DFT results

According to r2SCAN, the Th₂FeB₁₀ (100) surface in Pbam, #55 (top layer B, then B and ThB₂) has a work function Φ of 4.26 eV.
At the r2SCAN level, Tl6OsF12 in P-1 shows a n(F 2p) per atom summed over filled states of 5.6 and an occupied F 2p band center relative to the valence band maximum of -4.82 eV.